Calculated properties

| crystal | space group | case | theory | result |
|---|---|---|---|---|
| double perovskite La2MgGeO6 | - | at 5 GPa | HSE06 | calculated lowest direct bandgap 6.192 eV |
| Ir3Ru4Fe | Pmn2_1 | - | r2SCAN | cell volume per atom 14 Å³/atom |